Calculated properties

Calculations on C3 Cr2 Nb2 (space group No. 166) with r²SCAN yield a bulk elastic modulus of 185 GPa.
Calculations on D03 Fe3Ga (space group Fm-3m) with PBEsol+DMFT at 600 K with a fixed double counting yield a spectral weight on magnetic ions normalised to the total at the poorer edge of the DMFT energy gap, assigned 0 if there is no gap or a broad band sets it of 0.00 % and a mean persistent Fe moment (DMFT) of 1.57 Bohr magnetons.
With r²SCAN, we obtain for potassium hexafluoroyttrate (K3YF6) (space group No. 14) (remark: the highest polar mode's) a TO phonon frequency at Γ of 415 cm-1.
With r²SCAN, we obtain for Pd3 S1 (space group No. 82) a bulk resistivity times mean free path along the axis where the product is largest of 50.4 ×10⁻¹⁶ Ω m².
With r²SCAN, we obtain for the (100) surface plane of Al3 F14 Na5 (space group No. 128) (a half layer of F termination above 2 Na, from the bulk band edges) an E_vac − E_CBM of -0.02 eV.
Calculations on a bilayer with CdPSe3 on top of tungsten disulfide with r2SCAN+rVV10 with HSE06 band edges yield an Ec(CdPSe3) - Ec(WS2) of -0.060 eV.
With r2SCAN+rVV10, we obtain for C9H7FO2S (space group No. 2) a calculated lowest direct bandgap of 4.35 eV.
Calculations on Ag1 Bi1 O2 (space group No. 29) with HSE06 with spin-orbit coupling yield a HSE06 band-gap energy (SOC included) of 1.82 eV, a HSE06 spin-splitting energy ΔE at the VBM of 3 meV, a coefficient of the k-linear term in the valence-band-edge spin splitting calculated with HSE06 of 0.02 eV Å, a Rashba-like share of the spin pattern at the top of the valence band (HSE06 hybrid functional) of 0.00 %, a HSE06 spin-splitting energy ΔE at the CBM of 105 meV and a linear spin-splitting coefficient at the conduction band minimum (HSE06) of 0.91 eV Å.